rev-vdW-DF2 predicts that Ca2Cu3O5 (Cmmm) has a magnetic moment of 0.0 μB/atom.

r²SCAN predicts that NbNi2Rh (#59) has a magnetic moment of 0.0 μB/atom.

r²SCAN predicts that H6Mg7O14Si2 (#173) has a magnetic moment of 0.0 μB/atom.

r²SCAN gives ordered Rb0.5Na1.5O (#129) a magnetic moment of 0.0 μB/atom.

r2SCAN+D4 gives tungstia (WO3) (#14) a magnetic moment of 0.0 μB/atom.

r²SCAN predicts that CaHfO3 (Cmcm) has a magnetic moment of 0.0 μB/atom.

r²SCAN predicts that Ag3TaS4 (P-43n) has a magnetic moment of 0.0 μB/atom.

r²SCAN gives Hf3KP4 (#166) a magnetic moment of 0.0 μB/atom.